compound, space group, method, remark, result, expt.
glassy Ge0.26As0.05Te0.44Se0.25, -, r2SCAN+rVV10, a learned potential made the glass, density ρ 4.986 g cm⁻³; Young's modulus of elasticity 20.176 GPa; mean number of nearest neighbours 2.617; average bond distance 2.561 Å; energy of formation ΔE_f -0.028 eV atom⁻¹, -
Ruddlesden-Popper Ca3Ti2O7, -, r²SCAN, -, static dielectric constant κ 72, "static permittivity 46 (ceramic, at microwave frequency)"
SrZn2Ga6, #123, r²SCAN, -, "unscreened plasma energy of the conduction electrons 7.49 eV; minimum principal-axis bare plasma energy ħω_p,min 3.59 eV; lowest bulk plasmon energy 12.84 eV; plasmonic figure of merit −ε′/ε″ at 633 nm 0.37; solar absorptance α_s (opaque) 23 %; daylight transmission at 10 nm thickness 13 %", -
Sc2Rh3Ga, #164, r²SCAN, -, modulus of rigidity 75.7 GPa; Young's modulus of elasticity 197 GPa; Poisson's coefficient ν 0.30; density ρ 8.44 g cm⁻³; incompressibility K 169 GPa; A^U 0.03, -